Calculated properties

Crystal & Symmetry & Theory & Remark & Result \\
\hline
Ag$_3$Pt$_3$NiSn & Amm2, no. 38 & PBEsol+DMFT & - & maximum long-time d-shell magnetic moment in the paramagnetic phase 0.738 Bohr magnetons; largest unscreened (instantaneous) d-shell local moment 1.040 Bohr magnetons \\
CaNi$_2$Al$_5$ & Immm, no. 71 & DFT (r2SCAN) & - & wavelength of the dip in R(λ) 600 nm; dip reflectance 51 % \\
Mn3AlO6 & C2/m & hybrid DFT (HSE06) & - & magnitude of the largest Mn magnetic moment within atomic spheres 4.19 Bohr magnetons; magnitude of the largest O magnetic moment within atomic spheres 0.14 Bohr magnetons \\
amorphous Si$_{0.38}$Zr$_{0.36}$La$_{0.26}$O$_{1.87}$ & - & r2SCAN+rVV10 & a learned potential made the glass; this method failed its lab check; its conductivities tend to be low & κ$_{AF}$(100 K) 0.387 W/(m K); κ$_{AF}$(150 K) 0.524 W/(m K); κ$_{AF}$(200 K) 0.620 W/(m K); κ$_{AF}$(250 K) 0.687 W/(m K); κ$_{AF}$(400 K) 0.798 W/(m K); κ$_{AF}$(500 K) 0.835 W/(m K) \\